[DFT (r2SCAN)] Cr1 Np1 O1 Se2 (C2/m, No. 12): volume of the conventional unit cell = 368.2 Å³, number of atoms in the cell = 20
[HSEsol] defect stannite CdIn₂Te₄: unit cell volume (Z = 2) = 481.9 Å³
[PBE+U] Ba2 F10 Mn2 Ni1 (C2/m, No. 12): unit cell volume (60 atoms) = 882.6 Å³
[r2SCAN+U] monoclinic BiMnO₃ (C2/c, No. 15): unit cell volume (40 atoms) = 499.6 Å³
[DFT-PBEsol] Ba3 Hf1 O9 Sn2 (P3̄m1, No. 164): cell volume = 212.2 Å³, number of atoms in the cell = 15
[DFT (r2SCAN)] Ho5 Os2 Te2 (Cmcm, No. 63): unit-cell volume (Z = 4) = 995.4 Å³
[hybrid DFT (HSE06)] Pt5Ag (Cmmm): unit cell volume = 184.9 Å³, number of formula units Z = 2, volume per atom = 15.40 Å³
[DFT (r2SCAN)] Ba1 O4 S1 (I4̄2m, No. 121): cell volume (12 atoms) = 199.6 Å³
[DFT (r2SCAN)] Fe5 Ni7 (C2/m, No. 12): volume of the unit cell = 266.6 Å³, number of formula units Z = 2, volume per atom = 11.11 Å³
[DFT-PBEsol] Ti2AuIn (I4/mmm): cell volume V (8 atoms) = 138.1 Å³
[DFT (r2SCAN)] Cu1 O1 P1 Th1 (P4/nmm, No. 129): unit-cell volume (Z = 2) = 125.8 Å³, volume per atom = 15.73 Å³
[DFT (r2SCAN)] Ba2 Ge2 Sr1 (P2₁/c, No. 14): unit cell volume = 1784 Å³, number of formula units Z = 10, volume per atom = 35.69 Å³
[DFT (r2SCAN)] Cu2 In1 La2 (P4/mbm, No. 127): unit cell volume (Z = 2) = 242.7 Å³
[DFT-PBEsol] O6 Ta1 Ti2 (P312, No. 149): cell volume V (9 atoms) = 95.91 Å³
[DFT (r2SCAN)] In4 O12 Sn3 (P1, No. 1): unit cell volume (Z = 1) = 232.3 Å³, volume per atom = 12.22 Å³
[DFT (r2SCAN)] Ag3 Pd3 Pt2 (Amm2, No. 38): unit cell volume = 252.0 Å³, number of formula units Z = 2
[DFT (LDA)] In3GaAs2P2 (R3m): unit-cell volume (hexagonal axes) = 601.5 Å³, number of formula units Z = 3
[DFT-PBEsol] Ag1 Er1 Te2 (P4̄2₁m, No. 113): cell volume (8 atoms) = 225.9 Å³
[r2SCAN0] Ba9 O30 Sr1 Ti10 (P4, No. 75): volume of the unit cell (50 atoms) = 631.0 Å³
[AM05] Hf2TaN3 (C2/m): volume of the conventional unit cell (12 atoms) = 132.6 Å³, volume per atom = 11.05 Å³
[DFT-PBEsol] Cu8 Sc1 Si8 U3 (I4mm, No. 107): unit cell volume = 600.2 Å³, number of formula units Z = 2
[DFT (r2SCAN)] La2 Pt1 Zn1 (Amm2, No. 38): volume of the unit cell = 210.7 Å³, number of formula units Z = 2
[SCAN] Li1 O2 Tc1 (R3̄m, No. 166): cell volume V (hexagonal axes, 12 atoms) = 103.8 Å³, volume per atom = 8.650 Å³
[DFT-PBE] Al1 Ga1 P2 (R3m, No. 160): cell volume (hexagonal axes) = 250.6 Å³, number of atoms in the cell = 12
[DFT-PBE] In5 Na1 S8 (F4̄3m, No. 216): unit cell volume = 1386 Å³, number of formula units Z = 4, volume per atom = 24.74 Å³
[DFT (LDA)] Al1 Ga5 Sb6 (P31m, No. 157): volume of the unit cell (Z = 1) = 334.3 Å³
[DFT (r2SCAN)] Ag1 Ca2 In5 (I4/mmm, No. 139): unit cell volume = 395.4 Å³, number of formula units Z = 2, volume per atom = 24.71 Å³
[r2SCAN+D3(BJ)] Ge4 S7 Te1 (Pm, No. 6): cell volume = 252.4 Å³, number of formula units Z = 1
[DFT (LDA)] wurtzite GaAs (P63mc): unit cell volume = 89.29 Å³, number of atoms in the cell = 4
[SevenNet-l3i5 (machine-learned potential)] Ag1 Cu1 F6 (R3̄, No. 148) (remark: doubtful: it relaxed to a cell whose proportions differ from the given one's by over 8%): volume of the unit cell (hexagonal axes) = 365.9 Å³, number of formula units Z = 3
[DFT-PBEsol] Hg1 Pb1 Se2 Te2 Zn2 (P1, No. 1): cell volume V (Z = 1) = 232.3 Å³, volume per atom = 29.04 Å³
[DFT (r2SCAN)] Ba1 Cu1 La1 O4 (Fmm2, No. 42): unit cell volume (28 atoms) = 393.2 Å³, volume per atom = 14.04 Å³